Computed values

Formula & Symmetry & System & Theory & Remark & Result \\
\hline
monoclinic hafnium dioxide & P2₁/c & C replacing O paired with a Cu interstitial & DFT (r2SCAN) & C_O–Cu_i(+5) may not be converged; the host may rearrange around C_O–Cu_i(+4); a level of C_O–Cu_i may be missing & (5+/4+) CTL above the VBM 1.73 eV \\
CaZrGeO5 & P-1 & Tm on Ca's site & r2SCAN with HSE06 band edges & further charges may be stable; 4f levels left out & (+/−) CTL above the VBM 4.74 eV; (+/−) CTL below the CBM 0.93 eV \\
bridgmanite (MgSiO3) & Pnma & Si on Mg's site & r2SCAN with HSE06 band edges & further charges may be stable & (2+/+) CTL above the VBM 4.88 eV; (2+/+) CTL below the CBM 3.05 eV; (+/0) CTL above the VBM 5.45 eV; donor ionization energy (+/0) 2.48 eV; (0/2−) CTL above the VBM 7.10 eV; (0/2−) CTL below the CBM 0.83 eV \\
InGa3As4 & P-43m & Mg on In's site & r2SCAN+rVV10 with HSE06 band edges & - & acceptor ionization energy (0/−) 0.03 eV; (0/−) CTL below the CBM 0.97 eV \\
zirconium orthosilicate (ZrSiO₄) & I4₁/amd & Al replacing Zr & hybrid DFT (HSE06) & - & (+/−) CTL above the VBM 0.99 eV; (+/−) CTL below the CBM 5.45 eV \\
hafnium orthosilicate (HfSiO₄) & I4₁/amd & Ti replacing Hf paired with a Hf vacancy & hybrid DFT (HSE06) & the host may rearrange around Ti_Hf–v_Hf(+2); the host may rearrange around Ti_Hf–v_Hf(+1) & (2+/+) CTL above the VBM 0.74 eV; (2+/+) CTL below the CBM 6.50 eV \\
Ag₂GaAlSe₄ & I-4 & Si replacing Al & r2SCAN+rVV10 with HSE06 band edges & - & (+/0) CTL above the VBM 1.86 eV; donor ionization energy (+/0) 0.02 eV; acceptor ionization energy (0/−) 1.87 eV; (0/−) CTL below the CBM 0.01 eV \\
Rh2O3(II)-type indium sesquioxide & - & Zn replacing In & r2SCAN with HSE06 band edges & - & (2+/+) CTL above the VBM 0.64 eV; (+/0) CTL above the VBM 0.95 eV; donor ionization energy (+/0) 1.53 eV; acceptor ionization energy (0/−) 1.15 eV; (0/−) CTL below the CBM 1.33 eV \\
Al₄GeO₈ & C2/m & H interstitial & hybrid DFT (HSE06) & - & (+/−) CTL above the VBM 4.50 eV; (+/−) CTL below the CBM 1.44 eV \\
aluminum nitride (AlN) & - & Ca replacing Al paired with Li replacing Al & PBE0 & the host may rearrange around Ca_Al–Li_Al(+1) & (+/0) CTL above the VBM 0.97 eV \\
Ba3Al3As5 & R-3c & interstitial Ba & hybrid DFT (HSE06) & further charges may be stable & (2+/+) CTL above the VBM 1.17 eV; (2+/+) CTL below the CBM 0.78 eV \\
CaInF₅ & C2/c & F vacancy, 8f lattice site located at 0.24, 0.03, 0.63 & r2SCAN with HSE06 band edges & further charges may be stable & (+/0) CTL above the VBM 5.53 eV; donor ionization energy (+/0) 1.84 eV; acceptor ionization energy (0/−) 5.78 eV; (0/−) CTL below the CBM 1.59 eV \\
RuPSe & P2₁/c & P vacancy & hybrid DFT (HSE06) & further charges may be stable & acceptor ionization energy (0/−) 0.43 eV; (0/−) CTL below the CBM 0.39 eV; (−/2−) CTL above the VBM 0.74 eV; (−/2−) CTL below the CBM 0.08 eV \\
strontium magnesium fluoride (SrMgF₄) & Cmc2₁ & F vacancy, crystallographic site 4a located at 0, 0.47, 0.39 & r2SCAN with HSE06 band edges & - & (+/0) CTL above the VBM 7.67 eV; donor ionization energy (+/0) 1.45 eV; acceptor ionization energy (0/−) 7.94 eV; (0/−) CTL below the CBM 1.18 eV \\
NaSmSe₂ & R-3m & Se vacancy & hybrid DFT (HSE06) & further charges may be stable; 4f levels left out & (2+/+) CTL above the VBM 1.75 eV; (2+/+) CTL below the CBM 0.79 eV; (+/0) CTL above the VBM 2.44 eV; donor ionization energy (+/0) 0.10 eV \\
GaAlO₃ & Pna2₁ & O vacancy, crystallographic site 4a located at 0.15, 0.83, 0.82 & r2SCAN with HSE06 band edges & further charges may be stable & (2+/+) CTL above the VBM 4.07 eV; (2+/+) CTL below the CBM 1.21 eV; (+/0) CTL above the VBM 4.19 eV; donor ionization energy (+/0) 1.09 eV \\
InSb₂S₄Cl & C2/m & In vacancy & DD-RSH-CAM & further charges may be stable & (3+/2+) CTL above the VBM 0.54 eV; (3+/2+) CTL below the CBM 1.78 eV; (2+/+) CTL above the VBM 0.84 eV; (2+/+) CTL below the CBM 1.47 eV; (+/3−) CTL above the VBM 1.28 eV; (+/3−) CTL below the CBM 1.03 eV \\
Cs2CdSn3Se8 & P212121 & Cs vacancy, site 4a at 0.25 0.88 0.05 & r2SCAN+rVV10 with HSE06 band edges & further charges may be stable & acceptor ionization energy (0/−) 0.49 eV; (0/−) CTL below the CBM 1.53 eV \\
ScNbO4 & Pnc2 & Sc on Nb's site & hybrid DFT (HSE06) & - & (+/0) CTL above the VBM 0.88 eV; donor ionization energy (+/0) 4.04 eV; acceptor ionization energy (0/−) 1.16 eV; (0/−) CTL below the CBM 3.75 eV; (−/2−) CTL above the VBM 1.36 eV; (−/2−) CTL below the CBM 3.56 eV \\
double perovskite Ba₂YSbO₆ & - & Y antisite on the Sb site & r2SCAN with HSE06 band edges & - & (−/2−) CTL above the VBM 1.17 eV; (−/2−) CTL below the CBM 4.56 eV \\
gallium(III) arsenide (GaAs) & - & C replacing As paired with a Ga antisite on the As site & DFT (r2SCAN) & - & (+/0) CTL above the VBM -0.05 eV; acceptor ionization energy (0/−) 0.18 eV; (−/2−) CTL above the VBM 0.52 eV; (2−/3−) CTL above the VBM 0.88 eV \\
monoclinic zirconium oxide & - & Al replacing Zr & hybrid DFT (HSE06) & the host may rearrange around Al_Zr(+1) & (+/0) CTL above the VBM 0.54 eV; donor ionization energy (+/0) 4.67 eV \\
LiHo₃Ge₂O₈F₂ & C2/c & F vacancy & r2SCAN with HSE06 band edges & further charges may be stable; 4f levels left out & (+/0) CTL above the VBM 4.90 eV; donor ionization energy (+/0) 1.28 eV; acceptor ionization energy (0/−) 5.79 eV; (0/−) CTL below the CBM 0.39 eV \\
Hf₂N₂S & P-3m1 & Nb replacing Hf & hybrid DFT (HSE06) & further charges may be stable & (+/0) CTL above the VBM 1.67 eV; donor ionization energy (+/0) 0.09 eV \\